First-principles data

Within r2SCAN, Ru3V4W (space group Pmmm, no. 47) is found to have an average Bader volume of V of 9.5 Å³, an average Bader volume of W of 17.7 Å³ and an average Bader volume of Ru of 17.8 Å³.

AuHg2InS4 (space group Cm, no. 8) was studied in r2SCAN+D4 (remark: doubtful: it includes the strain energy of another functional's geometry), where its E_f equals -0.33 eV atom⁻¹.

Si3C (space group P31m) was studied in PBEsol, where its calculated bandgap equals 0.71 eV.

La at the Sr position (LaSr) in F10SrTe2 (space group C2/c, no. 15) was studied in r2SCAN+rVV10 with HSE06 band edges, where its full width at half maximum of the emission band at room temperature for hole capture at charge -1 equals 0.68 eV.

Within r2SCAN, Co15GaB16 (space group Cm) is found to have a net magnetization of 0.00 Bohr magnetons per atom.

Er3InN (space group Pm-3m, no. 221) was studied in PBEsol (remark: doubtful), where its near-Fermi-level density of states (DOS, window half-width ≈ 0.2 eV) equals 2.641 states/eV per atom.

Ba4Ga2Te2S5 (space group P4/mbm) (at 600 K) was studied in r2SCAN+rVV10, where its frequency at 50% cumulative lattice thermal conductivity for 100 nm grains equals 39 cm⁻¹ and its frequency at 90% cumulative lattice thermal conductivity for 100 nm grains equals 88 cm⁻¹.

Within r2SCAN, NdPtPb (space group P-62m) (remark: 4f moments left out) is found to have a net magnetization of 0.00 Bohr magnetons per atom.